La4Cu (space group I4/m)
functional: PBEsol with the coupling to phonons
Sommerfeld coefficient γ: 36.99 mJ/(mol K²)

MnFrBr3 (space group P63/mmc)
functional: GGA-PBEsol
remark: not the ground state
theoretical band gap: 0.90 eV